First-principles data

rock-salt calcium monosulfide, +2% strain applied along the [001] axis by PBE+D4 => orientationally averaged effective hole mass (harmonic average) 0.499 mₑ, E_strain 3.277 meV per atom, stress along the uniaxial loading direction (positive for tension) 2.321 GPa
GeSiC2 (R3m), +0.8% biaxial strain in the (0001) plane by SCAN => orientationally averaged effective hole mass (harmonic average) 0.376 mₑ, E_strain 2.007 meV per atom, half-trace of the in-plane stress tensor (compression negative) 4.030 GPa